DFT results

r²SCAN+rVV10 predicts that Sr<sub>2</sub>Mn<sub>2</sub>SbAs<sub>3</sub> (Imm2, No. 44) has a volume of the conventional unit cell of 385.0 Å³, a number of formula units Z of 2 and a volume per atom of 24.06 Å³.

r2SCAN gives hexagonal La2O3 (P-3m1) a volume of the conventional unit cell (5 atoms) of 82.17 Å³.

r2SCAN predicts that Al2TaMo2N6 (Cmcm) has a volume of the conventional unit cell (Z = 4) of 435.2 Å³.

r2SCAN gives InAl<sub>5</sub>PAs<sub>5</sub> (Cm, No. 8) a volume of the conventional unit cell of 558.3 Å³ and a number of formula units Z of 2.

HSE12s gives Ga<sub>2</sub>SSe<sub>2</sub> (Imm2, No. 44) a volume of the conventional unit cell (10 atoms) of 244.9 Å³.

PBE predicts that Mg2TiGeO6 (R3) has a volume of the conventional unit cell (hexagonal axes) of 309.7 Å³ and a number of atoms in the cell of 30.

r2SCAN gives ScAlTiO5 (Pbca) a volume of the conventional unit cell (64 atoms) of 721.3 Å³.

PET-OMat-S (machine-learned potential) predicts that TiMo<sub>3</sub>W<sub>2</sub>PtIr (Pm, No. 6) has a volume of the conventional unit cell (8 atoms) of 125.4 Å³.

PBEsol predicts that titanium(III) nitride (TiN) has a volume of the conventional unit cell of 75.00 Å³ and a number of formula units Z of 4.

r2SCAN gives Na<sub>2</sub>AuP (Cmcm, No. 63) a volume of the conventional unit cell (Z = 4) of 341.1 Å³.

HSE06 predicts that palladium ditelluride (PdTe<sub>2</sub>) (Pnnm, No. 58) (remark: doubtful: it relaxed to a cell whose proportions differ from the given one's by over 8%) has a volume of the conventional unit cell (6 atoms) of 154.9 Å³.

r2SCAN predicts that Sr2LaOsO6 (P-1) has a volume of the conventional unit cell of 293.4 Å³ and a number of atoms in the cell of 20.

r²SCAN-L gives GaSe (Fm-3m) a volume of the conventional unit cell of 166.7 Å³, a number of atoms in the cell of 8 and a volume per atom of 20.84 Å³.

PET-OMat-S (machine-learned potential) predicts that Sc<sub>2</sub>Ga<sub>4</sub>AlInO<sub>12</sub> (C2, No. 5) has a volume of the conventional unit cell of 471.6 Å³ and a number of formula units Z of 2.

WC predicts that In<sub>4</sub>SbP<sub>3</sub> (P-43m, No. 215) has a volume of the conventional unit cell of 219.1 Å³, a number of formula units Z of 1 and a volume per atom of 27.38 Å³.

B3LYP gives tetragonal CsAuCl<sub>3</sub> perovskite (I4/mmm, No. 139) a volume of the conventional unit cell of 708.0 Å³ and a number of atoms in the cell of 20.